First-principles data

Formula, Space group, Theory, Net moment per formula unit [μB]
In2AlP3, I-4m2, r2SCAN, 0.00